Crystal, Symmetry, Theory, Remark, Result
Ba1 Bi1 Cs1, "Pnma, No. 62", HSE06, -, unit cell volume 610.6 Å³; number of formula units Z 4; volume per atom 50.88 Å³
H1 Ir1 O2, "R-3m, No. 166", HSE06, -, unit cell volume (hexagonal axes) 111.4 Å³; number of formula units Z 3; volume per atom 9.280 Å³
Al1 Pd1 Sn1, "F-43m, No. 216", MS-B86bl, -, unit cell volume 234.2 Å³; number of atoms in the cell 12; volume per atom 19.52 Å³
Fe3 V1 Zr2, "R-3m, No. 166", MS-PBEl, doubtful, unit cell volume (hexagonal axes) 266.7 Å³; number of atoms in the cell 18